tetragonal Ru2Ni in I4/mmm, No. 139 by optB86b-vdW => cell volume (6 atoms) 76.35 Å³, volume per atom 12.72 Å³
ZnIn2GeAs4 in I-42m by DFT (LDA) => unit cell volume 390.4 Å³, number of formula units Z 2
tetragonal Cs2Am(AsO4)2 in I41/amd, No. 141 by DFT-r2SCAN => cell volume V 957.8 Å³, number of atoms in the cell 52
cubic ThB in Fm-3m, No. 225 by r2SCAN+rVV10 => cell volume 166.5 Å³, number of formula units Z 4, volume per atom 20.81 Å³
tetragonal PuOF in P4/nmm, No. 129 by DFT-r2SCAN => unit cell volume (Z = 2) 89.91 Å³, volume per atom 14.98 Å³
tetragonal YSc2InAs in P4/mmm, No. 123 by r2SCAN+rVV10 => conventional cell volume 133.2 Å³, number of formula units Z 1
orthorhombic Au3Ga in Cmce, No. 64 by DFT-r2SCAN => cell volume V 549.1 Å³, number of atoms in the cell 32
bcc V by DFT-PBEsol => unit-cell volume 25.88 Å³, number of atoms in the cell 2
orthorhombic YRu2RhB2 in Cmmm, No. 65 by DFT-r2SCAN => unit cell volume 156.7 Å³, number of atoms in the cell 12
tetragonal CoRh4 in I4/m, No. 87 by DFT-PBEsol => cell volume V 129.6 Å³, number of formula units Z 2, volume per atom 12.96 Å³
orthorhombic HfZrS2 in Pmma, No. 51 by DFT-PBEsol => conventional cell volume (8 atoms) 134.1 Å³
orthorhombic ZrTaIr2 in Pmma, No. 51 by DFT-r2SCAN => unit cell volume 135.8 Å³, number of formula units Z 2
C14 TaCo2 in P63/mmc by DFT-r2SCAN => volume of the unit cell 154.0 Å³, number of atoms in the cell 12
rhombohedral Al7P2As3Sb2 in R3m, No. 160 by DFT-PBEsol => volume of the unit cell (hexagonal axes) 1003 Å³, number of formula units Z 3
monoclinic Ca4Co4BCSi2 in C2/m, No. 12 by PET-OMat-S (machine-learned potential) => conventional cell volume (24 atoms) 423.5 Å³
orthorhombic VRuPtAu in Pmmm, No. 47 by rev-vdW-DF2 => cell volume V (Z = 1) 59.09 Å³